Hf2Si3C5 (I-4m2) | BEEF-vdW | electronic density of states near the Fermi level (within about 0.2 eV): 0.080 states/eV per atom
trigonal Co<sub>2</sub>NiCu (No. 156) | hybrid DFT (HSE06) | electronic density of states near the Fermi level (within about 0.2 eV): 0.394 states/eV per atom | spin polarization ratio near the Fermi energy: -49.61 % | maximum atom-resolved spin moment: 2.024 μB
tetragonal ZrCuGeSi (No. 129) | hybrid DFT (HSE06) | electronic density of states near the Fermi level (within about 0.2 eV): 0.323 states/eV per atom | G<sub>VRH</sub>: 88.40 GPa | aggregate Young's modulus Y (VRH): 216.4 GPa | single-crystal elastic constant C11: 228.3 GPa | single-crystal elastic constant C12: 86.20 GPa | single-crystal elastic constant C13: 88.43 GPa
triclinic Li<sub>7</sub>Al (No. 2) | HISS | electronic density of states near the Fermi level (within about 0.2 eV): 0.295 states/eV per atom
monoclinic CoPt<sub>2</sub>Ni<sub>6</sub> (No. 12) | MS-B86bl | electronic density of states near the Fermi level (within about 0.2 eV): 0.916 states/eV per atom | spin polarization ratio near the Fermi energy: -67.87 % | maximum atom-resolved spin moment: 1.986 μB
orthorhombic LaCuGaAl<sub>2</sub> (No. 44) | MS2 | electronic density of states near the Fermi level (within about 0.2 eV): 0.269 states/eV per atom
(001)-oriented monoclinic Ca<sub>5</sub>Pt<sub>2</sub> surface (No. 15), 7.5 Å thick film | DFT-PBEsol | electronic density of states near the Fermi level (within about 0.2 eV): 0.534 states/eV per atom
tetragonal CuNiZn<sub>2</sub> (No. 123) | DFT-PBEsol | electronic density of states near the Fermi level (within about 0.2 eV): 0.390 states/eV per atom | mean Fermi velocity ⟨v<sub>F</sub>⟩: 6.804 10⁵ m/s
rhombohedral In<sub>4</sub>AlN<sub>2</sub>As<sub>3</sub> (No. 160) | DFT-PBEsol | electronic density of states near the Fermi level (within about 0.2 eV): 0.144 states/eV per atom
HfFeRhAl (F-43m), (110) surface, 8.6 Å film | hybrid DFT (HSE06) | electronic density of states near the Fermi level (within about 0.2 eV): 0.278 states/eV per atom | spin polarization ratio near the Fermi energy: 26.01 % | maximum atom-resolved spin moment: 2.575 μB
CdIr2Sn2 (P-3m1), +3% biaxial strain in the (0001) plane | DFT-PBEsol | electronic density of states near the Fermi level (within about 0.2 eV): 0.504 states/eV per atom | strain energy: 18.14 meV atom⁻¹ | average in-plane stress (tensile positive): 5.093 GPa
MoSiO2 (P3m1), at 2 GPa | r²SCAN+rVV10 | electronic density of states near the Fermi level (within about 0.2 eV): 0.294 states/eV per atom | mean Fermi velocity ⟨v<sub>F</sub>⟩: 5.988 10⁵ m/s